Computed values

We ran PBE0 on SrLa6Zr6F44 (R3) and found that its unit-cell volume (hexagonal axes) is 3384 Å³ and its number of formula units Z is 3.
When ordered Hg0.2Cd0.8Se (P3m1) is calculated with r²SCAN+rVV10, the unit-cell volume (20 atoms) is 570.6 Å³ and the volume per atom is 28.53 Å³.
We ran PET-OMat-S+D3(BJ) (machine-learned potential) on scheelite-type AsLuO4 and found that its unit-cell volume is 268.5 Å³, its number of formula units Z is 4 and its volume per atom is 11.19 Å³.
We ran r²SCAN+rVV10 on Hf2O6Te (P2_1/c) and found that its unit-cell volume is 446.4 Å³ and its number of atoms in the cell is 36.
We ran PET-MAD-S 1.6 (machine-learned potential) on AlBr4HgSnTl (Cm) and found that its unit-cell volume (Z = 2) is 518.3 Å³.
We ran PET-OMat-S (machine-learned potential) on Cu2ZnO4 (Fd-3m) and found that its unit-cell volume (Z = 8) is 591.3 Å³ and its volume per atom is 10.56 Å³.
When Pt2Se5TaTe (Cm) is calculated with r²SCAN+D3(BJ), the unit-cell volume is 405.6 Å³ and the number of atoms in the cell is 18.
When BC2Ge2 (I4/mmm) is calculated with DFT (r2SCAN), the unit-cell volume (Z = 2) is 122.6 Å³ and the volume per atom is 12.26 Å³.
When CuO2Sc (R3m) is calculated with DFT (PBE), the unit-cell volume (hexagonal axes, 12 atoms) is 156.3 Å³ and the volume per atom is 13.02 Å³.
When Li2Se3Sn (Cc) is calculated with DFT (r2SCAN), the unit-cell volume (Z = 4) is 618.0 Å³.
When GaPtSi (F-43m) is calculated with DFT (PBE), the unit-cell volume (Z = 4) is 206.0 Å³.
We ran PET-OMat-S (machine-learned potential) on MoRu2Cu (P4/mmm) and found that its unit-cell volume (Z = 1) is 55.49 Å³.
When ordered TaCuSiAs0.5P0.5 (P4mm) is calculated with PET-OMat-S (machine-learned potential), the unit-cell volume (8 atoms) is 117.6 Å³.
We ran r²SCAN+rVV10 on PdS4Sn (R-3m) and found that its unit-cell volume (hexagonal axes) is 378.0 Å³, its number of atoms in the cell is 18 and its volume per atom is 21.00 Å³.
When CdHg5S2Se4 (P1) is calculated with HISS+SOC, the unit-cell volume is 327.8 Å³ and the number of formula units Z is 1.
When VMo3O6 (Pc) is calculated with r²SCAN+U, the unit-cell volume (Z = 2) is 231.2 Å³ and the volume per atom is 11.56 Å³.